With r²SCAN+D4, we obtain for CsSc(SeO3)2 [Pnma] a formation enthalpy of -1.92 eV per atom.

With r²SCAN+rVV10, we obtain for Cs3Ag2MgBr9 [P-3m1] a formation enthalpy of -1.33 eV per atom.

With DFT-r2SCAN, we obtain for La3NbO7 [Cmcm] a formation enthalpy of -3.58 eV per atom.

With MS2, we obtain for Ti2AlRh [P4/mmm] (remark: doubtful: it includes the strain energy of another functional's geometry) a formation enthalpy of -0.56 eV per atom.

In the lab, ErCl3 (C2/m) shows a formation enthalpy of -992.4 kJ/mol (monoclinic, 298 K). Calculations on ErCl3 [C2/m] with BEEF-vdW yield a formation enthalpy of -2.45 eV per atom.

With MS2, we obtain for VTiTaSi3 [Imm2] (remark: doubtful: it includes the strain energy of another functional's geometry) a formation enthalpy of -0.03 eV per atom.

Calculations on La4Cu3MoO12 [P21/m] with r²SCAN+U yield a formation enthalpy of -2.60 eV per atom.

Calculations on ordered In0.4Ga0.6As0.8P0.2 [Cm] with DFT-r2SCAN yield a formation enthalpy of -0.42 eV per atom.